Simulation summary

NaInS2 in R-3m; r2SCAN, fully quasi-harmonic; αV/3 at 300 K (r2SCAN, full QHA) 20.5 ppm/K